r2SCAN meta-GGA gives orthorhombic KCNS a unit cell volume of 334.5 Å³ and a number of atoms in the cell of 16.

PBE0 predicts that monoclinic ZnCu2SiO4 (C2/m) has a volume of the conventional unit cell of 166.7 Å³ and a number of formula units Z of 2.

r2SCAN meta-GGA gives 27H-silicon carbide (P3m1) a cell volume V (Z = 27) of 557.9 Å³.

GGA-PBEsol predicts that monoclinic Bi2NbTa (Pc) has a volume of the unit cell of 181.9 Å³ and a number of formula units Z of 2.

PET-OMat-S (machine-learned potential) gives Ba4IrCuZn2 (P-6m2) a unit cell volume of 306.0 Å³ and a number of atoms in the cell of 8.

r2SCAN meta-GGA predicts that monoclinic Mn3Ti (Cm) has a conventional cell volume of 339.1 Å³ and a number of formula units Z of 6.

r2SCAN meta-GGA gives perovskite yttrium scandate a unit cell volume of 245.0 Å³ and a number of formula units Z of 4.

DFT-LDA predicts that monoclinic ZnCuAg2 (C2/m) has a cell volume V of 113.7 Å³, a number of formula units Z of 2 and a volume per atom of 14.22 Å³.